According to r2SCAN, tetragonal Sc2ZrP2 (P4/mbm, no. 127) (remark: metallic, and in good metals electrons carry most of the heat) has a Pugh's ratio B/G of 1.44, a longitudinal speed of sound of 6.84 km s⁻¹, a shear wave velocity of 4.11 km s⁻¹, an average speed of sound of 4.54 km s⁻¹, a Debye characteristic temperature of 514 K and a κph,min of 1.2 W/m·K.
According to HSE06, rhombohedral ScZrP2 (R-3m, no. 166) has a frequency of the lowest Γ-point optical mode (negative values denote imaginary frequencies) of 178.6 1/cm.
At the r2SCAN+rVV10 shifted to the HSE06 gap level, C3H6N14O2 (P-1) shows a n(0) of 1.79, a high-frequency dielectric constant ε∞ of 3.19, a refractive index n (λ = 589 nm) of 1.83, a double refraction at long wavelengths of 0.360, a birefringence value (Δn) at λ = 589 nm of 0.392 and a V-number of 26.
According to r2SCAN and r2SCAN+rVV10, rhombohedral MgCd4Te5 (R3m, no. 160) has a n (E ⊥ c) of 2.632 and a refractive index for polarisation parallel to the c-axis of 2.607.
At the HSE06 level, B8P6SbAs (Amm2) (-2.4% uniaxial strain along [001]) shows an electron effective mass of 0.29 mₑ.
According to r2SCAN+rVV10 with HSE06 band edges, H_i in tetragonal BeCdSn2As4 (I-4, no. 82) (in the growth that favours it most) has a charge-state +1 formation energy (EF at the VB maximum) of 1.19 eV and a charge-state -1 formation energy (EF at the VB maximum) of 2.44 eV.
According to r2SCAN, the (110) surface of Y2ScZn (P4mm) (4.8 Å film) has an electronic DOS in a window of about ±0.2 eV centered on the Fermi energy of 1.113 states/eV per atom.
According to r2SCAN, orthorhombic WCoRuIr (Pmmm, no. 47) has a L* (CIELAB colour) of 86, an a* (CIELAB colour) of 0.00, a colour coordinate b* of 3 and a CIE 1976 a,b chroma of 3.
At the HSE06 with spin–orbit coupling level, holes in Cu4Mo5O17 (P-1) (remark: The holes are so heavy that they may hop rather than move in bands, which the calculation assumes) shows a Seebeck coefficient α for a doping density of 1e+18/cm³ at 300 K of 670 μV/K, a Seebeck coefficient α for a doping density of 1e+19/cm³ at 300 K of 472 μV/K, a Seebeck coefficient α for a doping density of 1e+20/cm³ at 300 K of 274 μV/K and a Seebeck coefficient α for a doping density of 1e+21/cm³ at 300 K of 86 μV/K.
According to GW (G0W0 from r2SCAN), tetragonal Sr4SnTe5 (I4/mmm, no. 139) has a computed direct gap Eg^dir of 1.40 eV, a QP weight at the VBM of 0.76, a Z factor at the conduction band edge of 0.77, a computed electronic band gap Eg with SOC included of 1.26 eV and a computed minimum vertical band gap in the presence of SOC of 1.26 eV.
According to r2SCAN, YAlGe (Cmcm) has a wavelength of the reflectance dip of 540 nm and a R_min at the reflectivity dip of 51 %.
According to r2SCAN with spin–orbit coupling, electrons in CdGaSbSe (R3m) (remark: The undoped crystal's own electrons and holes change the coefficient by 10 μV/K or more up to 10¹⁸ per cm³ at 900 K, and the second set's often at heavier doping and lower temperature too. Those values hang on the gap, and on giving electrons and holes the same relaxation time. r2SCAN usually makes a gap too narrow. HSE06 gives these bands a gap of 0.74 eV) has a Seebeck coefficient α for a doping density of 1e+18/cm³ at 600 K of -244 μV/K and a Seebeck coefficient α for a doping density of 1e+19/cm³ at 600 K of -103 μV/K.
According to r2SCAN+rVV10, tetragonal Fr5HF4 (I4/m, no. 87) has an energy above the ground-state hull of 1 meV atom⁻¹, a density ρ of 6.85 g cm⁻³ and a SOC-corrected formation energy of -2.311 eV/atom.
According to r2SCAN, cubic IrPt7 (Fm-3m, no. 225) has an enthalpy of formation of 0.04 eV/atom.
According to HSE06, monoclinic RbKAgSb (P21/m, no. 11) has a computed direct gap Eg^dir of 1.82 eV, a computed electronic band gap Eg with SOC included of 1.66 eV and a computed minimum vertical band gap in the presence of SOC of 1.79 eV.
At the PET-MAD-S 1.6 (machine-learned potential) level, the trigonal LaYGa2Al2 (11-20) surface (P-3m1, no. 164) (4.3 Å film) shows an E_surf of 1.34 J/m^2.
According to HSE06 with spin–orbit coupling, hole-type charge carriers in orthorhombic YAgSe2 (P212121, no. 19) has a Seebeck coefficient α for a doping density of 1e+18/cm³ at 900 K of 578 μV/K, a Seebeck coefficient α for a doping density of 1e+19/cm³ at 900 K of 381 μV/K, a Seebeck coefficient α for a doping density of 1e+20/cm³ at 900 K of 200 μV/K and a Seebeck coefficient α for a doping density of 1e+21/cm³ at 900 K of 92 μV/K.
According to r2SCAN+rVV10, melt-quenched amorphous 60In2O3–21.8Ga2O3–18.2SnO2 (mol%) (remark: a learned potential made the glass; this method failed its lab check; its conductivities tend to be low) has an Allen–Feldman thermal conductivity κAF at T = 100 K of 0.454 W/m·K, an Allen–Feldman thermal conductivity κAF at T = 150 K of 0.599 W/m·K, an Allen–Feldman thermal conductivity κAF at T = 200 K of 0.698 W/m·K, an Allen–Feldman thermal conductivity κAF at T = 250 K of 0.766 W/m·K, an Allen–Feldman thermal conductivity κAF at T = 400 K of 0.870 W/m·K and an Allen–Feldman thermal conductivity κAF at T = 500 K of 0.900 W/m·K.
According to r2SCAN, Ti2VRu (P4/mmm) has a 3d-projected local density of states at the Fermi level per eV per titanium atom of 0.65, a 3d-projected local density of states at the Fermi level per eV per vanadium atom of 0.51 and a 4d-projected local density of states at the Fermi level per eV per ruthenium atom of 0.19.
According to r2SCAN, monoclinic Mg3RhBi (Pm, no. 6) has a Rh 4d orbital occupancy per atom of 8.9, a centroid of the occupied Rh 4d PDOS (EF = 0) of -2.14 eV, a Bi 6s orbital occupancy per atom of 1.9, a centroid of the occupied Bi 6s PDOS (EF = 0) of -11.31 eV, a Bi 6p orbital occupancy per atom of 4.2 and a centroid of the occupied Bi 6p PDOS (EF = 0) of -3.11 eV.
According to LAK, B1 RbF has an enthalpy of formation of -2.97 eV/atom. When it is measured, the formation enthalpy is -557.7 kJ/mol, or -2.89 eV/atom (298 K).
According to r2SCAN+rVV10 shifted to the HSE06 gap, monoclinic CdZnTe2 (Cm, no. 8) has a RI at 589 nm (along b) of 3.06, a refractive index along a* (λ = 589 nm) of 3.06 and a refractive index along the c axis at 589 nm of 3.09.
According to mBJ, LiBaB9O15 (R-3c) (on the r2SCAN structure) has a computed direct gap Eg^dir of 8.96 eV.
At the PBEsol level, the (100) surface of NbSiSb (P4/nmm) (3.6 Å film) shows a work function of 4.35 eV.